MgZnO2 in R-3m / r²SCAN / formation energy -2.3 eV per atom
K$_2$BeF$_4$ in Pnma, no. 62 / r2SCAN+rVV10 / formation energy -3.4 eV per atom
Mn$_3$Co$_5$B$_2$ in P4/mbm, no. 127 / r²SCAN / formation energy -0.2 eV per atom
Cs2K2OI2 in I4/mmm / r2SCAN+rVV10 / formation energy -1.6 eV per atom